{"compound": "Gd3MgRu2", "space_group": "P4/mmm, #123", "method": "r²SCAN", "net moment per formula unit [μB]": 21.62}
{"compound": "H-lanthanum orthoborate", "method": "HSE", "net moment per formula unit [μB]": 0.00}
{"compound": "FeInBr3", "space_group": "Pnma, #62", "method": "r2SCAN+U+rVV10", "magnetic moment [μB per formula unit]": 0.00}
{"compound": "K2MnF2Cl4", "space_group": "I4/mmm", "method": "r2SCAN+SOC", "remark": "another spin order may be lower", "net magnetic moment [μB per formula unit]": 3.00}
{"compound": "CaTb2Se4", "space_group": "Pnma, #62", "method": "r2SCAN+rVV10", "remark": "4f moments left out", "total magnetic moment [μB/formula unit]": 0.00}
{"compound": "GdCuGa3", "space_group": "I4mm, #107", "method": "HSE", "magnetic moment [μB/formula unit]": 7.13}
{"compound": "CsCrSO6", "space_group": "P312, #149", "method": "GGA-PBEsol", "remark": "another spin order may be lower", "total magnetic moment [μB/formula unit]": 1.00}
{"compound": "Fe2Co3PtNi2", "space_group": "Pmm2, #25", "method": "r2SCAN+rVV10", "remark": "another spin order may be lower", "total magnetic moment [μB/formula unit]": 13.26}
{"compound": "Li2CrO2", "space_group": "P-3m1", "method": "vdW-DF", "remark": "another spin order may be lower", "magnetic moment per formula unit [μB]": 4.0}
{"compound": "VO(BO3)", "space_group": "P3, #143", "method": "r²SCAN", "total magnetic moment per formula unit [μB]": 0.00}
{"compound": "YZr2N3", "space_group": "I4/mmm", "method": "DFT-LDA", "total spin moment [μB/formula unit]": 0.00}
{"compound": "Zn2Te3O8", "space_group": "C2/c", "method": "HSE", "total magnetic moment per formula unit [μB]": 0.00}
{"compound": "MgZnGe2As4", "space_group": "P222_1, #17", "method": "r2SCAN+rVV10", "total magnetic moment per formula unit [μB]": 0.00}
{"compound": "CsTiBO4", "space_group": "P6_3mc, #186", "method": "r²SCAN", "magnetic moment [μB/formula unit]": 0.00}
{"compound": "Ti5MoCuGe", "space_group": "Pmm2, #25", "method": "GGA-PBEsol", "total magnetic moment per formula unit [μB]": 0.00}
{"compound": "Rb2CuVS4", "space_group": "Fddd, #70", "method": "GGA-PBE", "total magnetic moment per formula unit [μ_B]": 0.00}
{"compound": "CaGd3Se4", "space_group": "Cmmm, #65", "method": "r²SCAN", "remark": "not the ground state", "total spin moment per formula unit [μB]": 21.57}
{"compound": "K3NbO(AsO4)2", "space_group": "Pnma, #62", "method": "r2SCANh", "total magnetic moment [μB per formula unit]": 0.00}
{"compound": "NbPd", "space_group": "Pnma, #62", "method": "DFT-LDA", "magnetic moment per formula unit [μB]": 0.00}
{"compound": "NaCl-type uranium monoarsenide", "method": "r²SCAN", "remark": "another spin order may be lower", "total magnetic moment [μB per formula unit]": 2.78}
{"compound": "Ce2Pd2Pb", "space_group": "P4/mbm, #127", "method": "r²SCAN", "net magnetic moment [μB/formula unit]": 0.00}
{"compound": "LaCeH6", "space_group": "R-3m, #166", "method": "GGA-PBE", "remark": "another spin order may be lower", "magnetic moment [μB per formula unit]": 1.02}
{"compound": "Cr2OTeI2", "space_group": "Pmm2, #25", "method": "GGA-PBE", "remark": "another spin order may be lower", "net magnetic moment [μB per formula unit]": 6.09}
{"compound": "CoBC", "space_group": "P-6m2, #187", "method": "SCAN", "remark": "another spin order may be lower", "magnetic moment [μB per formula unit]": 1.87}